Q: What does r²SCAN give for monoclinic In2Ag3Y4 (C2/m, #12)?
A: The average Bader charge of Y is 1.52 e, the average Bader charge of Ag is -1.24 e and the average Bader charge of In is -1.18 e.

Task: estimate the r2SCAN+rVV10 result for F-43m AlP(110) on P-4m2 Ga2AsP(112) [zincblende (110)], fit 2 (remark: not checked against measurements).
Answer: band offset VBM(AlP) − VBM(Ga2AsP) -0.90 eV and band offset CBM(AlP) − CBM(Ga2AsP) -0.41 eV

Q: What does HSE06 give for cubic K3SF (Pm-3m, #221)?
A: The theoretical band-gap energy is 3.41 eV.

Q: What does r2SCAN+U give for the (10-10) trigonal MoSrAsO6 surface (P312, #149) (outermost layer As, subsurface 2 O, from the bulk band edges)?
A: The E_vac − E_VBM is 5.71 eV.